DFT results

Within PET-OMat-S (machine-learned potential), SrLaPt2Zn2 (space group P-3m1) is found to have a volume of the conventional unit cell of 141.0 Å³ and a number of formula units Z of 1.
Co2 Hf1 Si2 (space group I4/mmm) was studied in DFT-PBEsol, where its volume of the conventional unit cell (10 atoms) equals 129.7 Å³.
Au5 Cd1 Li6 (space group Immm) was studied in DFT-r2SCAN, where its volume of the conventional unit cell (Z = 2) equals 362.9 Å³.
Within DFT-PBEsol, Cl1 O4 Sb2 Sc1 (space group P4/mmm) is found to have a volume of the conventional unit cell of 114.4 Å³, a number of atoms in the cell of 8 and a volume per atom of 14.30 Å³.
Cd1 P2 (space group I4122) was studied in PET-MAD-S 1.6 (machine-learned potential), where its volume of the conventional unit cell equals 271.1 Å³ and its number of atoms in the cell equals 12.
Within DFT (LDA), Pt4S5Te3 (space group P3m1) is found to have a volume of the conventional unit cell of 246.8 Å³ and a number of atoms in the cell of 12.
Within DFT-PBE, zincblende GaSb (space group F-43m) is found to have a volume of the conventional unit cell of 239.5 Å³ and a number of atoms in the cell of 8.
Within r2SCAN+rVV10, In2Al3NAs4 (space group R3m) is found to have a volume of the conventional unit cell (hexagonal axes, Z = 3) of 664.3 Å³.
Nb2 O53 Ti24 (space group C2) was studied in r2SCAN+U, where its volume of the conventional unit cell (Z = 2) equals 1808 Å³.
Al3 Cd1 Li4 (space group P-4m2) was studied in DFT-r2SCAN, where its volume of the conventional unit cell equals 130.8 Å³, its number of formula units Z equals 1 and its volume per atom equals 16.35 Å³.
Within DFT-PBEsol, Al1 H8 In1 Na2 (space group Amm2) is found to have a volume of the conventional unit cell (24 atoms) of 328.7 Å³ and a volume per atom of 13.70 Å³.
Within PET-OMat-S (machine-learned potential), Co3 Mn2 Zn1 (space group P-3m1) is found to have a volume of the conventional unit cell of 135.6 Å³ and a number of formula units Z of 2.
Cl1 Mg1 S2 Sb1 (space group C2/m) was studied in DFT-r2SCAN, where its volume of the conventional unit cell (Z = 4) equals 457.9 Å³.
Ge1 O8 Si3 (space group P1) was studied in MACE-MPA-0 (machine-learned potential), where its volume of the conventional unit cell (12 atoms) equals 193.1 Å³ and its volume per atom equals 16.09 Å³.
Ba1 F2 I2 Sr1 (space group R-3m) was studied in PBE+D3, where its volume of the conventional unit cell (hexagonal axes) equals 590.1 Å³ and its number of formula units Z equals 3.
B20 CoGe (space group P213) was studied in revPBE, where its volume of the conventional unit cell equals 101.3 Å³ and its number of atoms in the cell equals 8.